Crystal  Symmetry  Case  Functional  Remark  Result
AgMnTe3  C2/c  -  r2SCAN+rVV10  -  energy above the convex hull 69 meV/atom; E_coh per atom 3.03 eV/atom; DOS at the Fermi level 0.41 per eV per atom; bare electronic specific heat coefficient γ 4.90 mJ/(mol K²); ρ 6.70 g/cm3; formation energy E_f calculated with spin–orbit coupling (SOC) -0.199 eV/atom
WFe₃Ni₁₂  P4/mmm, No. 123  -  DFT-r2SCAN  -  energy above the convex hull 33 meV/atom; E_coh per atom 4.94 eV/atom; DOS at the Fermi level 0.56 per eV per atom; bare electronic specific heat coefficient γ 21.0 mJ/(mol K²); ρ 9.91 g/cm3; formation energy E_f calculated with spin–orbit coupling (SOC) -0.080 eV/atom
Cs₂Cu₂VTe₄  C222, No. 21  -  r2SCAN+rVV10  -  energy above the convex hull 0.0 meV/atom; E_coh per atom 3.45 eV/atom; DOS at the Fermi level 0.27 per eV per atom; bare electronic specific heat coefficient γ 5.76 mJ/(mol K²); ρ 5.56 g/cm3; formation energy E_f calculated with spin–orbit coupling (SOC) -0.688 eV/atom
LaTh₃N₄  Cmmm, No. 65  element: Th  PBEsol, harmonic  -  ratio of upper to lower edge frequency of the lowest phonon band gap (PBEsol, 1 if no gap) 1.18; harmonic ZPVE at the GGA-PBEsol level 40.8 meV/atom; phonon entropy at 298 K calculated with the PBEsol functional 229.6 J/(mol K); mean vibration frequency ⟨ω⟩ of thorium atoms with the PBEsol functional 113 cm^-1; PBEsol ⟨F⟩ of Th 193 N/m; PBEsol rms displacement of Th along one axis at 0 K 0.0267 Å
Zr₅Sn₃Se  P6₃/mcm, No. 193  -  DFT-r2SCAN  -  CV at 50 K 68.4 J/(mol K); CV at 100 K 153.0 J/(mol K); CV at 200 K 201.6 J/(mol K); CV at 298 K 214.2 J/(mol K); CV at 600 K 221.4 J/(mol K); CV at 1000 K 223.2 J/(mol K)
Fe₄Co₃PdB₄  Amm2, No. 38  [100], [010] shear strain component = +3.6%  PBEsol+DMFT  -  Sommerfeld coefficient γ 121.7 mJ/(mol K²)
amorphous Al45La32Hf23 oxide  -  -  r2SCAN+rVV10  a learned potential made the glass  S_vib at T = 300 K 2.36 k_B per atom; phonon zero-point energy 72.0 meV/atom
amorphous Nb₀.₇₁La₀.₂₉O₂.₂₁  -  -  r2SCAN+rVV10  a learned potential made the glass  S_vib at T = 300 K 2.53 k_B per atom; phonon zero-point energy 67.6 meV/atom
Sr₂CaPd₈Pt  R3̄m, No. 166  -  DFT-r2SCAN  -  energy above the convex hull 30 meV/atom; E_coh per atom 4.25 eV/atom; DOS at the Fermi level 0.73 per eV per atom; bare electronic specific heat coefficient γ 20.8 mJ/(mol K²); ρ 9.19 g/cm3; formation energy E_f calculated with spin–orbit coupling (SOC) -0.562 eV/atom
Ba₃Pd₄Cu₄  I4̄3m, No. 217  -  DFT-r2SCAN  -  energy above the convex hull 95 meV/atom; E_coh per atom 3.76 eV/atom; DOS at the Fermi level 0.13 per eV per atom; bare electronic specific heat coefficient γ 3.3 mJ/(mol K²); ρ 7.42 g/cm3
CaBi₄S₇  Cm, No. 8  temperature: 300  PET-MAD, anharmonic (SCPH), at 300 K, on a structure that the potential relaxed and DFT didn't  -  MLP-based SCPH phonon entropy Sph at 300 K 454 J/(mol K)
TiPt₂Al₂  Pmmn, No. 59  -  DFT-r2SCAN  -  energy above the convex hull 52 meV/atom; E_coh per atom 5.63 eV/atom; DOS at the Fermi level 0.46 per eV per atom; bare electronic specific heat coefficient γ 5.45 mJ/(mol K²); ρ 9.83 g/cm3; formation energy E_f calculated with spin–orbit coupling (SOC) -0.980 eV/atom
Cr₃Te₄  R3̄, No. 148  -  PBEsol+DMFT  -  Sommerfeld coefficient γ 7.035 mJ/(mol K²)
AlRhF6  R-3  -  DFT-r2SCAN  -  mean linear thermal expansivity at 300 K 13.10 ×10⁻⁶ K⁻¹; CTE perpendicular to c at 300 K 16.73 ×10⁻⁶ K⁻¹; linear thermal expansivity along c at 300 K 5.835 ×10⁻⁶ K⁻¹; Grüneisen parameter at 300 K 0.720; CP(T = 300 K) 153.84 J/(mol K); 298.15 K entropy 143.44 J/(mol K)
Ca₄LuO(BO₃)₃ (LuCOB)  Cm, No. 8  -  DFT-r2SCAN  -  CV at 50 K 45 J/(mol K); CV at 100 K 131 J/(mol K); CV at 200 K 247 J/(mol K); CV at 298 K 308 J/(mol K); CV at 600 K 391 J/(mol K); CV at 1000 K 425 J/(mol K)
Pd₅In₂Al  Pbam, No. 55  -  DFT-r2SCAN  -  energy above the convex hull 4 meV/atom; E_coh per atom 4.28 eV/atom; DOS at the Fermi level 0.35 per eV per atom; bare electronic specific heat coefficient γ 6.56 mJ/(mol K²); ρ 10.28 g/cm3